Compound	Space group	Theory	Calculated E$_{g}$^dir [eV]
Li$_{4}$Ag$_{2}$Te$_{3}$	No. 164	PBEsol	0.26